| Crystal | Symmetry | Method | Reflectance at 450 nm [%] | Reflectance at 550 nm [%] | Reflectance at 633 nm [%] | Reflectance at 650 nm [%] |
|---|---|---|---|---|---|---|
| Sn₂In₆RhLa₂ | #123 | r²SCAN | 61 | 63 | 64 | 65 |
| Ir₂LaSi₂ | #129 | r²SCAN | 41 | 48 | 48 | 48 |